Calculated properties

TlIn8Pb2 (space group I4/mmm) was studied in DFT (r2SCAN), where its unit cell volume equals 610.3 Å³ and its number of atoms in the cell equals 22.
Within PET-MAD-S 1.6 (machine-learned potential), AlSc2N3 (space group Immm) is found to have a unit cell volume (Z = 2) of 124.2 Å³.